DFT results

1. Rh$_9$HfSc$_2$ (space group #123): r2SCAN orbital-resolved DOS at E$_F$ for Sc 3d (eV⁻¹ per Sc atom) 0.50, orbital-resolved DOS at E$_F$ for Hf 5d (eV⁻¹ per Hf atom) 0.50, orbital-resolved DOS at E$_F$ for Rh 4d (eV⁻¹ per Rh atom) 0.84
2. Ta$_3$AsTe$_3$ (space group #176): r2SCAN lightness in the CIE L*a*b* color space 67, redness (a*) 0.00, colour coordinate b* 0.00, C*$_{ab}$ 0.00
3. Co$_3$Nb/amorphous alumina: r2SCAN (remark: a learned potential made the glass) workfunction of the detached gate metal 4.202 eV, W$_{sep}$ (unrelaxed) 1.850 J m⁻²
4. SrLa4Te6 (space group Cmcm): r2SCAN+rVV10 worst-axis ρ$_{0λ}$ 781 ×10⁻¹⁶ Ω m²
5. TiZrSi$_2$ (space group #11): r2SCAN second-order elastic constant C$_{44}$ 146 GPa, second-order elastic constant C$_{55}$ 95.3 GPa, second-order elastic constant C$_{66}$ 87.7 GPa, second-order elastic constant C$_{15}$ -9.5 GPa, second-order elastic constant C$_{25}$ 5.5 GPa, second-order elastic constant C$_{35}$ -9.7 GPa
6. YPt2Au3 (space group Imm2): HISS electronic density of states near the Fermi level (within about 0.2 eV) 0.196 states/eV per atom
7. PbS (space group Pnma), (011) surface, ending in Pb over S, from the bulk band edges: r2SCAN+rVV10 surface electron affinity 3.39 eV; vs experiment: PbS (Fm-3m): surface electron affinity 4.6 eV (300 K)
8. NbTa$_2$Ge (space group #63): r2SCAN absorptive part ε$_2$ of the interband dielectric function averaged from 800 to 2500 nm 38
9. Sn$_3$Y$_5$ (space group #193), (0001) facet, terminated by a half-occupied layer of Y, with Y$_3$Sn$_3$ beneath: r2SCAN surface energy σ 1.04 J m⁻²
10. GdRb$_3$F$_6$ (space group #12): r2SCAN distance to the convex hull 30 meV atom⁻¹, cohesive energy per atom 4.66 eV/atom, calculated density 4.08 g/cm^3
11. Sn$_2$GaZnCo$_8$Mn$_4$ (space group #123): r2SCAN calculated density 8.90 g/cm^3, energy relative to the most stable decomposition products 55 meV atom⁻¹, cohesive energy per atom 3.95 eV/atom, density of states at the Fermi level 0.69 per eV per atom
12. Pb$_3$Y$_2$O$_2$ (space group #139): r2SCAN formation enthalpy -1.96 eV/atom
13. Nb$_2$NiSr$_3$O$_9$ (space group #164), (10-12) facet: r2SCAN surface energy σ 1.26 J m⁻²
14. Zn2Te3O8 (space group C2/c), Sm on Te's site, site 8f at 0.14 0.2 0.05, in the growth that favours it most: r2SCAN with HSE06 band edges (remark: further charges may be stable) formation energy with the Fermi level at midgap 2.12 eV
15. KFr$_2$As (space group #194): r2SCAN+rVV10 principal EFG component V$_{zz}$ at the Fr site -9.14 ×10²¹ V/m², asymmetry parameter η of the Fr EFG tensor 0.00, principal EFG component V$_{zz}$ at the K site 4.24 ×10²¹ V/m², asymmetry parameter η of the K EFG tensor 0.00, modulus of the potassium nuclear quadrupole coupling e²Qq/h 6.18 MHz, max. NQR freq. (K) 3.09 MHz
16. Bi2CuScSe5 (space group Cmc21): r2SCAN shifted to the HSE06 gap + SOC computed absorption onset relative to the band gap 0.17 eV, photon energy hν at the 10 per micron onset of direct absorption 1.78 eV, direct absorption coefficient at 589 nm 23 per μm, limiting efficiency of a 0.5-micrometre-thick solar cell based on the direct absorption spectrum 27.0 %